r2SCAN+rVV10 gives monoclinic NaPbAuS2 (P2/c, no. 13) a unit cell volume (10 atoms) of 244.1 Å³.

MACE-MPA-0 (machine-learned potential) gives trigonal SrCaPt2Ga2 (P-3m1, no. 164) a conventional cell volume (6 atoms) of 138.1 Å³ and a volume per atom of 23.01 Å³.

DFT-PBEsol gives orthorhombic Ca4TeSeF4 (Cmmm, no. 65) (remark: doubtful: it relaxed to a cell whose proportions differ from the given one's by over 8%) a volume of the unit cell of 362.5 Å³ and a number of atoms in the cell of 20.

vdW-DF3-opt2 gives orthorhombic Sr2Co2O5 (Ima2, no. 46) a unit cell volume of 462.6 Å³ and a number of atoms in the cell of 36.